First-principles data

AM05+SOC predicts that tetragonal LaCoAs in I4_1md (constrained to the LaRhAs lattice) has a magnetic moment of 0.13 μB per atom.
r2SCAN+U predicts that monoclinic NiPdAlF6 in C2/c has a formation energy of -2.58 eV per atom.
r2SCAN with HSE06 band edges predicts that a substitutional magnesium impurity at the gallium site (MgGa) in monoclinic Cu2Ga2TeS3 in C2 (at the chemical potential limit most favorable to the defect) has a defect formation energy at the valence band maximum (q = 0) of 1.13 eV and a defect formation energy at the valence band maximum (q = -1) of 1.19 eV.
DFT (LDA) gives hexagonal Ti3Mo3Ge2Si in P-62m a lowest optical-branch frequency at the BZ center (negative for an imaginary mode) of 125.8 1/cm.
r2SCAN+rVV10 predicts that cubic GeTe(100) grown on 6H SiC(10-10) has a shortest interatomic distance across the interface of 2.05 Å.
DFT-r2SCAN gives MgMnNi2N in P4/mmm a bulk modulus B of 155 GPa.
DFT-r2SCAN gives hexagonal VS in P6_3/mmc a rigidity modulus of 66.2 GPa, an E of 162 GPa, a transverse contraction ratio of 0.22, a density of 4.40 g cm⁻³, a bulk modulus of 95.8 GPa and a universal anisotropy of 0.76. In experiments on it, the density is 4.89 g/cm³ (hexagonal, theoretical density).
r2SCAN with spin–orbit coupling gives electron transport in monoclinic BaMgSiS4 in P2_1/m a Seebeck coefficient at 900 K and a carrier concentration of 1e+18 cm⁻³ of -761 μV K⁻¹, a Seebeck coefficient at 900 K and a carrier concentration of 1e+19 cm⁻³ of -562 μV K⁻¹, a Seebeck coefficient at 900 K and a carrier concentration of 1e+20 cm⁻³ of -364 μV K⁻¹ and a Seebeck coefficient at 900 K and a carrier concentration of 1e+21 cm⁻³ of -170 μV K⁻¹.